Compound; Space group; Method; Remark; Result
Y2O3; #167; DFT (PBEsol); doubtful; m_h* (harmonic average over directions) 1.758 mₑ
PtBeGe; F-43m; DFT (PBE); -; volume per atom 15.7 Å^3/atom
Ga4Ag4Mg; #161; DFT (PBE); -; "crystal density 7.36 g/cm^3; E_coh per atom 2.48 eV per atom; DOS at the Fermi level 0.37 per eV per atom"
Tl2Rh3Y; #164; DFT (r2SCAN); -; theoretical band gap 0.00 eV